With DFT (r2SCAN), we obtain for ScFeCoSi2 (space group I-4m2, No. 119) a shear modulus G of 98.4 GPa, an elastic modulus (E) of 247 GPa, a ν of 0.26, a density ρ of 5.29 g/cm³, a hydrostatic bulk modulus of 170 GPa and an elastic anisotropy index Aᵁ of 0.07. With DFT (r2SCAN), we obtain for Mg2CuAu4In (space group R-3m) a shear modulus G of 18.6 GPa, an elastic modulus (E) of 52.7 GPa, a ν of 0.42, a density ρ of 12.2 g/cm³, a hydrostatic bulk modulus of 107 GPa and an elastic anisotropy index Aᵁ of 27. With r2SCAN+rVV10, we obtain for AuAsTe4 (space group C2/m, No. 12) a shear modulus G of 21.9 GPa, an elastic modulus (E) of 59.1 GPa, a ν of 0.35, a density ρ of 8.16 g/cm³ and a hydrostatic bulk modulus of 65.2 GPa. Calculations on Ta4V3 (space group P6/mmm, No. 191) with DFT (r2SCAN) yield a shear modulus G of 60.2 GPa, an elastic modulus (E) of 164 GPa, a ν of 0.37, a density ρ of 12.9 g/cm³, a hydrostatic bulk modulus of 204 GPa and an elastic anisotropy index Aᵁ of 0.31. With DFT (r2SCAN), we obtain for Mn2ZrGa (space group Fm-3m) a shear modulus G of 45 GPa and an elastic modulus (E) of 116 GPa. With DFT (r2SCAN), we obtain for Mg11Rh2 (space group I-43m, No. 217) a shear modulus G of 30.4 GPa, an elastic modulus (E) of 77.5 GPa, a ν of 0.27, a density ρ of 3.13 g/cm³, a hydrostatic bulk modulus of 57.1 GPa and an elastic anisotropy index Aᵁ of 0.05. With DFT (r2SCAN), we obtain for Ni3Cu4Zn (space group C2/m) a shear modulus G of 67 GPa and an elastic modulus (E) of 180 GPa. Calculations on KCu2Se2 (space group I4/mmm, No. 139) with r2SCAN+rVV10 yield a shear modulus G of 17 GPa and an elastic modulus (E) of 46 GPa. Calculations on Ca5PtAu4 (space group P4/mmm) with DFT (r2SCAN) yield a shear modulus G of 25.3 GPa, an elastic modulus (E) of 66.4 GPa, a ν of 0.31, a density ρ of 8.57 g/cm³, a hydrostatic bulk modulus of 59.1 GPa and an elastic anisotropy index Aᵁ of 0.07. Calculations on luzonite Ga0.75Al0.25As (space group P-43m, No. 215) with DFT (r2SCAN) yield a shear modulus G of 46.9 GPa, an elastic modulus (E) of 116 GPa, a ν of 0.24, a density ρ of 4.88 g/cm³, a hydrostatic bulk modulus of 73.2 GPa and an elastic anisotropy index Aᵁ of 0.45. With r2SCAN+rVV10, we obtain for LaOTe2 (space group Cmcm, No. 63) a shear modulus G of 25 GPa and an elastic modulus (E) of 64 GPa. With DFT (r2SCAN), we obtain for Sc4GeAsSe2 (space group P2/m, No. 10) a shear modulus G of 57.5 GPa, an elastic modulus (E) of 141 GPa, a ν of 0.22, a density ρ of 4.87 g/cm³, a hydrostatic bulk modulus of 84.8 GPa and an elastic anisotropy index Aᵁ of 0.32. Calculations on Mg2Pt3Al (space group Cmmm, No. 65) with DFT (r2SCAN) yield a shear modulus G of 77.9 GPa, an elastic modulus (E) of 200 GPa, a ν of 0.29, a density ρ of 12.1 g/cm³, a hydrostatic bulk modulus of 155 GPa and an elastic anisotropy index Aᵁ of 0.29. With r2SCAN+rVV10, we obtain for CuSeF (space group C2/m, No. 12) a shear modulus G of 13.2 GPa, an elastic modulus (E) of 35.7 GPa, a ν of 0.35, a density ρ of 5.66 g/cm³, a hydrostatic bulk modulus of 37.2 GPa and an elastic anisotropy index Aᵁ of 3.6. With r2SCAN+rVV10, we obtain for rock salt strontium polonide a shear modulus G of 20.6 GPa, an elastic modulus (E) of 51.1 GPa, a ν of 0.24, a density ρ of 6.23 g/cm³, a hydrostatic bulk modulus of 32.7 GPa and an elastic anisotropy index Aᵁ of 1.0. When SrPo (Fm-3m) is measured, the density is 6.3 g/cm³ (halite type). Calculations on La2NBr (space group P63/mmc) with DFT (r2SCAN) yield a shear modulus G of 39 GPa and an elastic modulus (E) of 99 GPa.